Computed values

When LiLuO2 (space group Pnma) (temperature: 300) is calculated with Boltzmann equation in PET-MAD, on a structure that the potential relaxed and DFT didn't, the MLIP-BTE fraction of phonon thermal conductivity arising from intermode tunneling at 300 K is 6 %, the four-phonon scattering rate normalized to the total rate for heat-carrying phonons at 300 K (BTE with MLP force constants) is 5 % and the κ-weighted median phonon MFP (MLIP, BTE, 300 K) is 32.9 nm.
When FePTe (space group P21/c) (temperature: 300) is calculated with Boltzmann equation in PET-MAD, on a structure that the potential relaxed and DFT didn't, the MLIP-BTE fraction of phonon thermal conductivity arising from intermode tunneling at 300 K is 1 %, the four-phonon scattering rate normalized to the total rate for heat-carrying phonons at 300 K (BTE with MLP force constants) is 2 % and the κ-weighted median phonon MFP (MLIP, BTE, 300 K) is 140.2 nm.